## Ba2O5S (C2/m)
r2SCAN meta-GGA results
effective hole mass parallel to b: 1.2 m_0